Simulation summary

Compound; Symmetry; Case; Method; Donor CTL below the CB minimum [eV]; Energy of the defect's acceptor level (E_VBM = 0) [eV]; Depth of the deepest CTL from the closest band edge [eV]; Formation energy of interstitial H⁺ with the Fermi level at the valence band maximum [eV]
CaMgZnAs₂; No. 156; H interstitial; r2SCAN, against HSE06's band edges; 0.82; 0.73; 0.73; 1.17